Simulation summary

ScIrGa [Pnma]
functional: DFT (r2SCAN)
B0: 147 GPa

Zr6MnCu [I4/mmm]
functional: DFT (r2SCAN)
B0: 95 GPa

YNi6Ga4 [P-6m2]
functional: DFT (r2SCAN)
B0: 152 GPa

HfPdGe [Pnma]
functional: DFT (r2SCAN)
B0: 169 GPa

Sc8CSe3S3 [R-3m]
functional: DFT (r2SCAN)
B0: 87 GPa

Fe4IrNiSi2 [P-4m2]
functional: PET-OMat-S (machine-learned potential)
B0: 207 GPa

Y3Cu2Si4 [C2/m]
functional: DFT (r2SCAN)
B0: 104 GPa

pyrochlore ytterbium pyrogermanate
functional: DFT (r2SCAN)
B0: 221 GPa

NbCu2 [P6/mmm]
functional: PET-MAD-S 1.6 (machine-learned potential)
B0: 148 GPa

ε-zirconium dihydride
functional: DFT (PBEsol)
B0: 141 GPa
experiment: bulk modulus = 125 GPa

Zn(IO3)2·2H2O [P-1]
functional: r²SCAN+rVV10
B0: 37 GPa

barium gallate [Cc]
functional: DFT (r2SCAN)
B0: 44 GPa